Compound	Space group	Theory	Remark	Result
body-centered tetragonal elemental tin	I4/mmm	r²SCAN	-	cell volume V (2 atoms) 54.19 Å³
monoclinic MgBa₂Na₆	C2/m	r²SCAN	-	cell volume V 752.4 Å³; number of atoms in the cell 18
CdZnHg2Te4	P-42m	DFT-LDA	-	cell volume V 254.2 Å³; number of atoms in the cell 8
monoclinic ScAgMgTe₃	Cm	vdW-DF	-	cell volume V (12 atoms) 431.8 Å³
trigonal AuZr₁₆Sc₈C₂₀SCl₆	P3m1	r²SCAN	-	cell volume V 779.5 Å³; number of formula units Z 1
orthorhombic-I zirconium oxide	Pbca	SevenNet-0 (machine-learned potential)	-	cell volume V 280.9 Å³; number of formula units Z 8
orthorhombic CoAuNa₂O₄	Amm2	GGA-PBEsol	not the ground state	cell volume V 224.5 Å³; number of atoms in the cell 16
tetragonal Ni₅Rh₄Cr₄	I4/m	r²SCAN	-	cell volume V (Z = 2) 307.3 Å³; volume per atom 11.82 Å³
rhombohedral SiP (silicon monophosphide)	R3m	r²SCAN+D3(BJ)+SOC	-	cell volume V (hexagonal axes) 243.8 Å³; number of atoms in the cell 12; volume per atom 20.32 Å³
CsBiMgSe3	P21/m	r²SCANh	-	cell volume V (12 atoms) 418.2 Å³; volume per atom 34.85 Å³
Cs2Na3(CN2)2(N3)	Fmmm	r²SCAN	-	cell volume V 1038 Å³; number of atoms in the cell 56
γ-CuI	F-43m	PET-MAD-S 1.6 (machine-learned potential)	-	cell volume V 217.2 Å³; number of atoms in the cell 8
Sc2OsC2	Pnma	r²SCAN+rVV10	-	cell volume V (Z = 4) 270.6 Å³
Cd5OS4	I-4m2	r²SCAN+rVV10	-	cell volume V (Z = 2) 456.4 Å³
VMnAl	I4mm	DFT-LDA	-	cell volume V 72.91 Å³; number of atoms in the cell 6
Sc3ZrN	P3m1	r²SCAN	-	cell volume V 96.20 Å³; number of formula units Z 1; volume per atom 19.24 Å³
monoclinic C₄SiGe₅	Cm	DFT-LDA	-	cell volume V (20 atoms) 259.1 Å³; volume per atom 12.95 Å³
orthorhombic Al₄P₃As	Amm2	r²SCAN	-	cell volume V (16 atoms) 336.8 Å³
Ba8N4BrClI2	P2/m	r²SCAN	-	cell volume V 483.3 Å³; number of atoms in the cell 16
tetragonal SnSiC₂	P-4m2	GGA-PBEsol	-	cell volume V 51.57 Å³; number of formula units Z 1
NbMo2Ni	R-3m	r²SCAN	-	cell volume V (hexagonal axes, Z = 3) 182.4 Å³
rhombohedral BiAgCuKCl₆	R3	PET-OMAD-S (machine-learned potential)	-	cell volume V (hexagonal axes) 850.3 Å³; number of atoms in the cell 30
tetragonal CuAg₂TlF₈	I-4	r²SCAN	-	cell volume V (Z = 2) 317.8 Å³
tetragonal Lu₂La₂Si₂O	I4/mmm	HSE12s	-	cell volume V 325.3 Å³; number of atoms in the cell 14; volume per atom 23.24 Å³
CuIn3N2S2	P-4m2	HSE12s	-	cell volume V (8 atoms) 145.0 Å³
orthorhombic AgZr₃C	Cmcm	r²SCAN	-	cell volume V 367.0 Å³; number of atoms in the cell 20; volume per atom 18.35 Å³
orthorhombic Fe₂CuCsSe₄	Ccc2	r²SCAN	-	cell volume V 967.4 Å³; number of atoms in the cell 32
orthorhombic AlGa₂In₂Sb₅	Imm2	SevenNet-l3i5 (machine-learned potential)	-	cell volume V (20 atoms) 648.4 Å³
CuPt-ordered AlInP₂	R3m	SevenNet-l3i5 (machine-learned potential)	-	cell volume V (hexagonal axes, 12 atoms) 281.2 Å³
ScZnInO4	R3m	SevenNet-0 (machine-learned potential)	-	cell volume V (hexagonal axes, 21 atoms) 274.4 Å³
tetragonal Ag (elemental silver)	I4/mmm	GGA-PBE	-	cell volume V (2 atoms) 35.97 Å³
orthorhombic K₂InHF₂Se₂	C222₁	r²SCAN+rVV10	-	cell volume V 664.3 Å³; number of atoms in the cell 32